Computed values

Calculations on Ta35WN18 (Cm) with r²SCAN yield a volume of the unit cell of 1431 Å³ and a number of formula units Z of 2.

Calculations on Fe$_3$Tl$_3$Ge$_2$O$_7$ (P$\bar{1}$) with PBE+U yield a cell volume (30 atoms) of 687.0 Å³.

Calculations on SiGe (Cm) with GGA-PBEsol yield a unit cell volume (12 atoms) of 255.5 Å³.

With r²SCAN, we obtain for CoAsS (cobalt sulfarsenide) (Pmn2$_1$) a volume of the unit cell (6 atoms) of 88.00 Å³.

With PET-MAD-S 1.6 (machine-learned potential), we obtain for Mg$_3$Y (Pm$\bar{3}$m) a cell volume (4 atoms) of 102.4 Å³ and a volume per atom of 25.59 Å³.

Calculations on CaCu5-type LaCu$_5$ (P6/mmm) with revTPSS yield a cell volume of 90.62 Å³ and a number of formula units Z of 1.

Calculations on Al$_3$BO$_6$ (P2$_1$/m) with r²SCAN yield a volume of the unit cell (Z = 6) of 613.8 Å³.

Calculations on Ce$_2$Te$_7$O$_{17}$Cl$_2$ (P2/c) with r²SCAN yield a unit cell volume (56 atoms) of 989.5 Å³ and a volume per atom of 17.67 Å³.

With GGA-PBE, we obtain for Dy$_2$V$_2$Mn$_3$Al$_{12}$ (R$\bar{3}$m) a unit cell volume (hexagonal axes, Z = 3) of 910.3 Å³.

Calculations on BSe (R-3m) with PET-OMAD-S+D3(BJ) (machine-learned potential) yield a unit cell volume (hexagonal axes, Z = 6) of 181.6 Å³.

With GGA-PBEsol, we obtain for Zr$_2$MoAu (Fm$\bar{3}$m) a unit cell volume (Z = 4) of 296.5 Å³.

Calculations on MgYZnGa (F$\bar{4}$3m) with r2SCAN+D3(BJ) yield a unit cell volume of 312.4 Å³ and a number of formula units Z of 4.

With r²SCAN, we obtain for Hg$_3$Pb (Cmcm) a volume of the unit cell of 468.8 Å³ and a number of atoms in the cell of 16.

With r²SCAN, we obtain for InWO (P-3) a unit cell volume of 1232 Å³ and a number of formula units Z of 24.

Calculations on cubic cesium lead bromide (Pm$\bar{3}$m) with SCAN yield a unit cell volume (5 atoms) of 207.1 Å³.

Calculations on Ag$_2$Ta$_4$O$_{11}$ (R$\bar{3}$c) with r2SCAN+rVV10 yield a unit cell volume (hexagonal axes, Z = 6) of 1224 Å³.

Calculations on Cs$_2$Sn$_2$PtS$_4$ (Fmmm) with GGA-PBE yield a cell volume V (Z = 4) of 1279 Å³.

With MACE-MPA-0 (machine-learned potential), we obtain for Mg$_2$Al$_3$GaO$_8$ (Cm) a cell volume V of 253.0 Å³ and a number of formula units Z of 2.

Calculations on HfSi2C3 (Pmm2) with GGA-PBEsol yield a unit cell volume of 144.4 Å³ and a number of formula units Z of 2.

With r2SCAN+D4, we obtain for LuAu$_2$ (I4/mmm) a volume of the conventional unit cell of 117.5 Å³ and a number of formula units Z of 2.

With r²SCAN, we obtain for KNiH$_3$ (Pm$\bar{3}$m) a unit-cell volume of 48.85 Å³, a number of atoms in the cell of 5 and a volume per atom of 9.770 Å³.

With r²SCAN, we obtain for Mn5Fe (Cmmm) a cell volume V of 162.1 Å³, a number of atoms in the cell of 12 and a volume per atom of 13.51 Å³.

Calculations on WSe$_2$O (P4/mmm) with GGA-PBEsol yield a conventional cell volume (4 atoms) of 91.22 Å³.

With r²SCAN, we obtain for SrAuGaSe$_3$ (P4cc) a cell volume of 1226 Å³ and a number of formula units Z of 8.

With r²SCAN, we obtain for CsRbAg$_6$TeS$_3$ (Cm) a unit cell volume (24 atoms) of 770.1 Å³.

With PBE+D2, we obtain for alpha-molybdenum disilicide a volume of the unit cell of 79.69 Å³, a number of formula units Z of 2 and a volume per atom of 13.28 Å³.

With SevenNet-0 (machine-learned potential), we obtain for NbMoVCrC$_2$ (P4mm) a unit cell volume (Z = 1) of 68.67 Å³ and a volume per atom of 11.45 Å³.

With r2SCAN+rVV10, we obtain for Na$_2$SrNb$_2$O$_7$ (I4/mmm) a cell volume V (24 atoms) of 316.3 Å³.

With MACE-MPA-0 (machine-learned potential), we obtain for AlTaO4 (Pbcn) a unit-cell volume of 248.0 Å³, a number of formula units Z of 4 and a volume per atom of 10.33 Å³.

With r2SCAN+U, we obtain for Pb$_2$NiPuO$_8$ (Cmmm) a unit cell volume (Z = 2) of 323.5 Å³ and a volume per atom of 13.48 Å³.

With SevenNet-l3i5 (machine-learned potential), we obtain for YScCuIn (F-43m) a volume of the conventional unit cell (Z = 4) of 360.5 Å³.

Calculations on NbSeBr (C2/m) with r²SCAN yield a unit cell volume (Z = 4) of 301.7 Å³.